Computed values

Q: What does DFT-r2SCAN give for monoclinic Ba2ScTaS6 (P21/c)?
A: The magnitude of C_Q(Sc) is 0.930 MHz, the highest nuclear quadrupole resonance frequency of scandium is 0.188 MHz, the electric field gradient (EFG) V_zz at tantalum nuclei is 1.26 ×10²¹ V/m², the η of the EFG at Ta is 0.54, the magnitude of C_Q(Ta) is 96.7 MHz and the highest nuclear quadrupole resonance frequency of tantalum is 20.1 MHz.

Task: estimate the DFT-r2SCAN result for rhombohedral NiMnTe6 (R-3).
Answer: magnitude of C_Q(Mn) 13.5 MHz, highest nuclear quadrupole resonance frequency of manganese 4.05 MHz, electric field gradient (EFG) V_zz at tellurium nuclei 25.7 ×10²¹ V/m² and η of the EFG at Te 0.84

Q: What does DFT-r2SCAN give for monoclinic CaNi3ZnAl (P2/m)?
A: The magnitude of C_Q(Zn) is 19.4 MHz, the highest nuclear quadrupole resonance frequency of zinc is 5.64 MHz, the electric field gradient (EFG) V_zz at aluminum nuclei is 3.21 ×10²¹ V/m², the η of the EFG at Al is 0.02, the magnitude of C_Q(Al) is 11.4 MHz and the highest nuclear quadrupole resonance frequency of aluminum is 3.42 MHz.

Task: estimate the DFT-r2SCAN result for orthorhombic Hf3CuN (Cmcm).
Answer: magnitude of C_Q(N) 0.142 MHz and highest nuclear quadrupole resonance frequency of nitrogen 0.133 MHz

Q: What does DFT-r2SCAN give for tetragonal LiCmOSe (P4/nmm)?
A: The magnitude of C_Q(O) is 0.211 MHz, the highest nuclear quadrupole resonance frequency of oxygen is 0.063 MHz, the electric field gradient (EFG) V_zz at selenium nuclei is -1.12 ×10²¹ V/m² and the η of the EFG at Se is 0.00.

Q: What does r2SCAN+rVV10 give for tetragonal TiTaSe (P4/nmm)?
A: The magnitude of C_Q(Ta) is 1178 MHz, the highest nuclear quadrupole resonance frequency of tantalum is 252 MHz, the electric field gradient (EFG) V_zz at selenium nuclei is 5.33 ×10²¹ V/m² and the η of the EFG at Se is 0.00.

Q: What does DFT-r2SCAN give for monoclinic CaY2ScAs4 (P2/m)?
A: The magnitude of C_Q(Sc) is 1.53 MHz and the highest nuclear quadrupole resonance frequency of scandium is 0.327 MHz.

Q: What does r2SCAN+rVV10 give for orthorhombic LiTl2NbS4 (Fddd)?
A: The magnitude of C_Q(S) is 4.00 MHz and the highest nuclear quadrupole resonance frequency of sulfur is 2.20 MHz.